First-principles data

Task: estimate the r2SCAN+rVV10 result for Ba2AgPuS5 (Cmc21).
Answer: mean Ag Bader volume 20.0 Å3, mean Ba Bader volume 25.8 Å3, mean Pu Bader volume 18.8 Å3 and mean S Bader volume 28.5 Å3

Task: estimate the PBEsol+DMFT result for ZrV2Mn (P4/mmm).
Answer: maximum long-time d-shell magnetic moment in the paramagnetic phase 0.236 μ_B, max. d-shell μ_inst 1.934 μ_B and quasiparticle mass renormalization 1.239

Q: What does MACE-MPA-0 (machine-learned potential) give for BaAl2SiSe6 (P1) (ε_biax = -1.2% in the (010) plane)?
A: The lowest optical-branch frequency at the BZ center (negative for an imaginary mode) is 43.41 1/cm.

Task: estimate the r2SCAN result for Ca2MnRh4Ge3 (P-4m2).
Answer: average volume per atom 17.8 Å³/atom

Q: What does r2SCAN give for Co2Si3 (P-3m1)?
A: The Co 3d partial density of states at the Fermi level per eV per Co atom is 0.53 and the Si 3p partial density of states at the Fermi level per eV per Si atom is 0.12.

Task: estimate the r2SCAN result for the (011) face of La3Mn4Sn4 (Immm) (terminated by La over Mn, Sn, Sn and Mn).
Answer: outward shift δz of outer La atoms with respect to mid-slab -0.10 Å

Q: What does r2SCAN + spin-orbit coupling give for CsBS3O11 (P21/c)?
A: The spin splitting of the valence band is 0.00 meV, the coefficient α of the SOC-induced valence-band spin splitting is 0.00 eV Å, the spin splitting of the conduction band is 0.00 meV and the spin-splitting strength α in the conduction band is 0.00 eV Å.

Q: What does r2SCAN give for NaNbS6 (Cc)?
A: The electron Fröhlich coupling constant is 3.06, the electron-polaron binding energy E_b is 65 meV, the e⁻ polaron eff. mass is 6.8 m₀, the Fröhlich coupling constant α for holes is 2.58, the E_b (hole polaron) is 55 meV and the polaron-renormalised hole mass is 4.5 m₀.

Q: What does r2SCAN + spin-orbit coupling give for conduction electrons in pre-perovskite PbTiO3 (I4/m)?
A: The highest power factor normalised by the relaxation time at 300 K is 4.8 ×10¹⁰ W/(m K² s), the highest power factor normalised by the relaxation time at 600 K is 10 ×10¹⁰ W/(m K² s) and the highest power factor normalised by the relaxation time at 900 K is 13 ×10¹⁰ W/(m K² s).

Q: What does HSE06 give for Sr3Ga2O6 (I4/mmm)?
A: The calculated smallest direct band-gap energy E_g,dir is 3.57 eV and the calculated fundamental gap including spin–orbit effects is 2.85 eV.

Task: estimate the r2SCAN result for ZrIrB4 (Pbam).
Answer: Zr 4d orbital occupancy per atom 2.8, centre of gravity of the occupied Zr 4d states with respect to the Fermi energy -4.42 eV, Ir 5d orbital occupancy per atom 7.6, centre of gravity of the occupied Ir 5d states with respect to the Fermi energy -4.82 eV, B 2p orbital occupancy per atom 2.6 and centre of gravity of the occupied B 2p states with respect to the Fermi energy -6.09 eV

Task: estimate the HSE06 result for a Sn-for-Zn substitution in ZnInGaO4 (R3m) (remark: further charges may be stable).
Answer: (2+/+) charge transition level above the VBM 2.92 eV, (2+/+) charge transition level below the CBM 0.11 eV, (+/0) charge transition level above the VBM 3.00 eV and (+/0) charge transition level below the CBM 0.03 eV